DFT results

Task: estimate the GGA-PBEsol result for Sc₃Cd₃CN (P3m1, No. 156) (wavelength: 633, thickness: 10).
Answer: least plasma energy over polarisations 1.00 eV, ratio of the second-greatest to the greatest of the three principal plasma energies 1, reflectance at 633 nm 61 %, plasmonic quality −ε1/ε2 at 633 nm 0.13, lightness L* 83 and redness a* 2